CaRbSb, (100) film, ~11 Å thick; DFT-PBEsol; unit-cell edge length a: 5.327 Å; unit-cell parameter b: 8.388 Å; mean NN distance: 3.231 Å; thickness excluding van der Waals radii: 7.848 Å
Hf3S4Te2 in P3m1; DFT (LDA); electronic DOS in a window of about ±0.4 eV centered on the Fermi energy: 0.233 states/eV per atom
tetragonal Pt6NiW in I4/mmm; DFT-r2SCAN; mean atomic volume: 14.8 Å^3/atom
cubic Mo2HfO8 in P213, wavelength: 213, thickness: 1000, diameter: 30, bias: 2, gap: HSE06, bands: semilocal; AMSET (on r2SCAN's bands); photodiode electron mobility μn: 1.6 cm2/V·s; photodiode hole mobility μh: 1.1 cm2/V·s
(10-1)-oriented monoclinic La6AsTe3S2 surface in C2/m, terminated by 3 La over AsTe3S2; r2SCAN+rVV10; tensile surface stress τ averaged over in-plane directions: 1.1 N/m
monoclinic Bi6ZnO15P2 in C2, v_O, direct coordinates 0.03 0.23 0.16, Wyckoff symbol 4c; r2SCAN with HSE06 band edges (remark: further charges may be stable); transition level ε(0/2+) measured from the VBM: 2.83 eV; transition level ε(0/2+) measured down from the CBM: 1.23 eV
Sn6SeS5 in C2/m; r2SCAN+rVV10; principal component of the electric field gradient at the selenium site: -1.18 ×10²¹ V/m²; EFG asymmetry (Se): 0.69
orthorhombic BeMgO2 in Pna21, v_O, Wyckoff position 4a (0.11, 0.15, 0.43); r2SCAN with HSE06 band edges (remark: further charges may be stable); ZPL position for electron capture by a center of charge +2: 3.30 eV; relaxation energy for electron capture in charge state +2: 1.40 eV; mean phonon energy Eph for capture of an electron by the +2 charge state: 69 meV; HR factor S, lower limit (e⁻ capture, charge state +2): 20.5; classical barrier height Eb for radiationless electron capture at defect charge +2: 0.64 eV; peak photon energy emitted if electron capture by the +2 charge state is radiative: 1.90 eV
In5BP6 in C2/m; DFT-r2SCAN; formation energy per atom: 0.10 eV/atom
monoclinic Fe2Se3S in Pm, 600 K; DFT-r2SCAN; lattice component of thermal conductivity (κl): 11 W/m-K; isotopically pure lattice thermal conductivity: 12 W/m-K; κ_lat (grain size 100 nm): 8.1 W/m-K; thermal diffusivity due to phonons: 4.3 mm²/s; isochoric heat capacity Cv: 2.56 MJ/(m³ K); heat-capacity-weighted anharmonic phonon linewidth as a percentage of frequency: 0.63
Cr2SeSBr2 in Pmm2; r2SCAN+rVV10; valence band edge splitting ΔEv between spin channels: 0.17 eV; conduction band edge splitting ΔEc between spin channels: 1.19 eV
RuO2 on GaN(0001); DFT-r2SCAN; interfacial energy γ: -1.22 J/m2
Ca3Sn2O7 in Cmc21; r2SCANh, of the electrons alone, at long wavelengths; linear birefringence: 0.014; optical refractive index: 1.890
Ba4SeS3 in Cmmm; DFT-HSE06; electronic contribution to the dielectric constant: 4.40; optical refractive index: 2.10; linear birefringence: 0.001; sub-gap reflectivity R: 0.125; electronic polarisability: 34.0 Å³ per formula unit
β′-MoO3 in P21/c, temperature: 900, bands: hse06, carriers: electrons, doping: 19; perturbation theory (r2SCAN); high-frequency dielectric constant used as input to AMSET: 5.5
monoclinic BiCsBrF3 in C2/m; r2SCAN shifted to the HSE06 gap; direct optical absorption onset E_onset at 1 μm⁻¹: 5.16 eV; calculated excess of the optical onset over the energy gap: 0.29 eV; direct optical absorption onset E_onset at 10 μm⁻¹: 5.31 eV; direct absorption coefficient at 589 nm: 0.00 per μm; limiting efficiency of a 0.5-micrometre-thick solar cell based on the direct absorption spectrum: 0.0 %
cubic WVCu6Se8 in F-43m; DFT-r2SCAN; conduction-band density-of-states effective mass: 5.6 m₀; conduction band effective density of states Nc at room temperature: 3.3e+20 per cm³; ΔE to next CB (same spin): 0.04 eV; absolute energy difference between the majority- and minority-spin conduction band edges: 0.01 eV; hole eff. mass: 2.1 m₀; density-of-states mass md* for holes: 3.6 m₀
tetragonal Ba2TeF2 in I4/mmm, electrons; HSE06 + spin-orbit coupling; maximum power factor divided by relaxation time at room temperature: 3.7 ×10¹⁰ W/(m K² s); maximum power factor divided by relaxation time at 600 K: 14 ×10¹⁰ W/(m K² s); maximum power factor divided by relaxation time at 900 K: 29 ×10¹⁰ W/(m K² s)
tetragonal RuNaO4 in I41/a; r2SCAN shifted to the HSE06 gap; static refractive index n(0): 2.29; electronic contribution to the dielectric constant: 5.24; 589 nm refractive index: 2.52; zero-frequency electronic birefringence Δn(0): 0.037; Δn(589 nm): 0.594; direct optical absorption onset E_onset at 1 μm⁻¹: 1.80 eV
trigonal AlBiTeO6 in P312, 300 K; DFT-r2SCAN; median MFP of heat-carrying phonons: 22 nm; median group velocity vg of the heat carriers: 2.6 km s⁻¹; median τ of heat-carrying phonons: 11 ps
orthorhombic BiCu2O6P in Pnma; DFT-r2SCAN (remark: without LO-TO splitting); highest phonon wavenumber at q = 0 (without LO–TO splitting): 1135 cm^-1
orthorhombic AuLi3S2 in Ibam, electrons; r2SCAN + spin-orbit coupling; maximum power factor divided by relaxation time at room temperature: 5.4 ×10¹⁰ W/(m K² s); maximum power factor divided by relaxation time at 600 K: 15 ×10¹⁰ W/(m K² s); maximum power factor divided by relaxation time at 900 K: 25 ×10¹⁰ W/(m K² s)
tetragonal Mn2WTi in P4/mmm; DFT-r2SCAN; unscreened intraband plasma energy: 4.59 eV; lowest plasmon excitation energy: 11.25 eV; solar absorptance at zero transmittance: 40 %; luminous transmittance T_lum for a 10 nm thin film: 8 %; spectral width of the indefinite-permittivity range: 0.00 eV; interband ε2 averaged over 800–2500 nm: 18
tetragonal Al5PdCo2Ti2 in P4/mbm; DFT-r2SCAN; Co NQCC (absolute value): 43.7 MHz; highest Co NQR frequency: 8.95 MHz; principal component of the electric field gradient at the palladium site: 2.15 ×10²¹ V/m²; EFG asymmetry (Pd): 0.00; Pd NQCC (absolute value): 34.4 MHz; highest Pd NQR frequency: 10.3 MHz